Computed values

crystal  space group  method  result
Na2Mn3TaO8  P63mc  PBE+U  volume of the conventional unit cell (Z = 2) 334.3 Å³
EuZnBi  P63/mmc  DFT (r2SCAN)  volume of the conventional unit cell (6 atoms) 163.5 Å³
ZrCoPt2  I4/mmm  r2SCAN+rVV10  volume of the conventional unit cell (8 atoms) 123.1 Å³; volume per atom 15.38 Å³
Sc5SbP4  Immm  DFT (LDA)  volume of the conventional unit cell 376.1 Å³; number of formula units Z 2; volume per atom 18.81 Å³
LiSrVO4  P21  r2SCAN+rVV10  volume of the conventional unit cell (14 atoms) 186.3 Å³
NiGaSi2  P3m1  r2SCAN+rVV10  volume of the conventional unit cell (Z = 12) 738.2 Å³
Cs2AgAlF6  Fm-3m  MACE-MPA-0 (machine-learned potential)  volume of the conventional unit cell (40 atoms) 693.3 Å³; volume per atom 17.33 Å³
Ti2NbCN2  Amm2  PET-OMAD-S (machine-learned potential)  volume of the conventional unit cell (24 atoms) 238.4 Å³; volume per atom 9.933 Å³
W5MoN6  P3m1  HISS+SOC  volume of the conventional unit cell (12 atoms) 137.1 Å³
CsCr2P2  I4/mmm  PET-OMat-S (machine-learned potential)  volume of the conventional unit cell (Z = 2) 238.9 Å³
WS3  Cmcm  PET-OMAD-S (machine-learned potential)  volume of the conventional unit cell (16 atoms) 600.1 Å³; volume per atom 37.51 Å³
NbRu2  Fd-3m  PET-OMat-S (machine-learned potential)  volume of the conventional unit cell (Z = 8) 376.7 Å³